Sc2O3 (scandia) (space group #164); PET-OMat-S (machine-learned potential); unit-cell volume: 56.36 Å³; number of atoms in the cell: 5
NiCo2W3Ti6 (space group #65); EAM (force field); volume of the conventional unit cell: 375.3 Å³; number of atoms in the cell: 24